First-principles data

Calculations on a Mg-on-In substitution in CaInF5 (space group C2/c) with DD-RSH-CAM (remark: further charges may be stable) yield a (0/+) defect level above the top of the valence band of 3.28 eV, a (0/+) defect level below the bottom of the conduction band of 8.43 eV, a (-/0) defect level above the top of the valence band of 4.67 eV and a (-/0) defect level below the bottom of the conduction band of 7.04 eV.
Calculations on GaGeTe (space group R-3m) with r2SCAN+rVV10 yield a formation energy of -0.28 eV atom⁻¹.
Calculations on C on P's site in wurtzite InP (space group P63mc) (in the growth that favours it most) with r2SCAN+rVV10 with HSE06 band edges yield an energy of formation for net charge 0 with the electron chemical potential at the VBM of 3.02 eV and an energy of formation for net charge -1 with the electron chemical potential at the VBM of 3.08 eV.
Calculations on La3CuN (space group Pnma) with DFT (r2SCAN) yield a spectral width of the hyperbolic regime of 0.00 eV and a mean ε2 over 800–2500 nm (interband only, no Drude term) of 34.